Simulation summary

Task: estimate the r²SCAN result for Zr5Al3 (I4/mcm, tetragonal) (under uniaxial strain of -2.25% in the [001] direction).
Answer: a-axis length 11.12 Å, c 5.268 Å, crystallographic density D_x 5.477 g cm⁻³, mean nearest-neighbour distance 2.829 Å, minimum first-shell distance around Al 2.634 Å and maximum distance from Al to its first-shell neighbors 3.090 Å
Experimentally, unstrained Zr5Al3 (W5Si3 type, I4/mcm) has a = 11.049, c = 5.396 Å. Experimentally, unstrained Zr5Al3 (phase not stated) has a density of 5.392 g/cm³ (X-ray density).